DFT results

compound	symmetry	system	functional	remark	result
Fm$\bar{3}$m VN (100) on top of R$\bar{3}$m KNdTe$_{2}$ (10$\bar{1}$1)	-	-	r²SCAN+rVV10	-	shortest distance across the interface 2.80 Å; interfacial dipole energy 0.732 eV
GaAsO$_{3}$	R3m, No. 160	-	SevenNet-0+D3(BJ) (machine-learned potential)	-	volume 12.7 Å3/atom
Y$_{4}$NS$_{3}$	I4/mmm, No. 139	-	DFT-r2SCAN	-	shear elastic modulus 66 GPa; elastic modulus (E) 164 GPa
petedunnite (CaZnSi$_{2}$O$_{6}$)	-	vacancy on the Zn sublattice	r²SCAN with HSE06 band edges	further charges may be stable	number of unpaired electrons in the +2 charge state 0.00; number of unpaired electrons in the -1 charge state 1; number of unpaired electrons in the -2 charge state 0.00
ScTi2O5	Cc	-	r²SCAN+U	-	E$_{hull}$ 18 meV atom⁻¹; mass density 4.07 g/cc
YAu$_{2}$Sn$_{2}$	P4/nmm, No. 129	-	DFT-r2SCAN	without LO-TO splitting	highest Γ-point phonon frequency 206 cm⁻¹
Cd$_{3}$BeTe$_{4}$	P$\bar{4}$3m, No. 215	-	r²SCAN+rVV10	-	cadmium phonon band centre 97 cm⁻¹; beryllium phonon band centre 381 cm⁻¹; tellurium phonon band centre 110 cm⁻¹
AuAlS2	P63/mmc	electrons	r²SCAN + SOC	-	(S²σ/τ)_max at room temperature 7.0 ×10¹⁰ W/(m K² s); (S²σ/τ)_max at T = 600 K 20 ×10¹⁰ W/(m K² s); (S²σ/τ)_max at T = 900 K 36 ×10¹⁰ W/(m K² s)
Rb$_{2}$PtTe$_{2}$	Immm, No. 71	-	DD-RSH-CAM	-	theoretical smallest direct gap 2.620 eV
Y$_{2}$Pd$_{3}$Au$_{4}$	C2/m, No. 12	-	DFT-r2SCAN	-	4d orbital population per Y atom (occupied states) 2.1; occupied Y 4d band centre relative to E$_{F}$ -3.19 eV; 4d orbital population per Pd atom (occupied states) 9.4; occupied Pd 4d band centre relative to E$_{F}$ -2.69 eV; 5d orbital population per Au atom (occupied states) 9.6; occupied Au 5d band centre relative to E$_{F}$ -4.68 eV
Ag$_{10}$Si$_{3}$S$_{11}$	P$\bar{1}$, No. 2	vacancy on the Ag sublattice, site 2i at 0.39 0.97 0.3	DFT-HSE06	-	acceptor ionization energy (0/−) 0.16 eV; trap depth E$_{c}$ − E$_{t}$ (0/−) 1.85 eV
CsHgFCl$_{2}$(010) surface	P2$_{1}$/m, No. 11	11.2 Å film	sX-LDA	-	surface EA 3.48 eV
SrLa$_{3}$Al$_{8}$	P3m1, No. 156	-	DFT-r2SCAN	-	volume-normalized absorption cross section of a small nanosphere in water (400–700 nm) 13 μm²/μm³; volume-normalized absorption cross section of a small nanosphere in water (700–1350 nm) 4.4 μm²/μm³
V$_{15}$WFe$_{4}$	P4/mmm, No. 123	-	DFT-r2SCAN	-	volume 12.9 Å3/atom
BAs	F-43m	Ca migration by the vacancy mechanism, zinc-blende, on B's site, paired with a vacancy of B, charge -4	DFT-r2SCAN	The guest and the vacancy have formal charges of one sign, so they may repel, and be kept together only by the definition; The r2SCAN search in 216 sites also met a path whose top is at only about 3.2 eV	energy barrier for three-dimensional migration 3.70 eV
CuAu$_{5}$	C2/m, No. 12	-	DFT-r2SCAN	-	real part of the dielectric function at 633 nm -8.5; optical dielectric constant (imaginary part, 633 nm) 4.6
YScSi$_{2}$O$_{7}$	C2, No. 5	-	DFT-r2SCAN	-	maximum Pockels coefficient r$_{max}$ 1.42 pm/V; (n³r)_max 7.87 pm/V; max. EO figure of merit n³r/ε$_{r}$ (ε$_{r}$ parallel to the field) 0.83 pm/V
SrGaN	P4/nmm, No. 129	-	DFT-r2SCAN	-	frequency of the lowest Γ-point optical mode (negative values denote imaginary frequencies) 56.00 cm⁻¹
LaZrCu2	P4/mmm	-	DFT-r2SCAN	-	real part of the dielectric function at 633 nm -2.3; optical dielectric constant (imaginary part, 633 nm) 15
CaIn$_{2}$S$_{4}$	Cccm, No. 66	-	DFT-r2SCAN	-	C11 133 GPa; C12 17.4 GPa; C13 20.8 GPa; C22 58.1 GPa; C23 21.8 GPa; C33 69.1 GPa
Y$_{6}$In$_{2}$ON	Fm$\bar{3}$m, No. 225	-	DFT-r2SCAN	-	plasma frequency 3.19 eV; r.m.s. Fermi speed 4.20 ×10⁵ m/s; ρ$_{0λ}$ product 21.4 ×10⁻¹⁶ Ω m²
Cd$_{5}$S$_{2}$Se$_{2}$Te	P1, No. 1	-	DFT-r2SCAN	-	volume 23.3 Å3/atom
Rb$_{3}$Cr$_{2}$SnBr$_{9}$	P$\bar{3}$m1, No. 164	119Sn Mössbauer spectrum	r²SCAN+rVV10	-	isomeric shift of Sn referred to CaSnO$_{3}$ or SnO$_{2}$ 3.98 mm/s; quadrupole splitting ΔE$_{Q}$ of Sn 0.11 mm/s; Sn-site V$_{zz}$ -1.27 ×10²¹ V/m²; η of the EFG at Sn 0.00
CsRbSb2Se4	No. 5	-	r²SCAN+rVV10	-	E$_{hull}$ 35 meV atom⁻¹; atomisation energy per atom 3.05 eV per atom; mass density 4.28 g/cc; ΔE$_{f}$ with SOC -0.794 eV per atom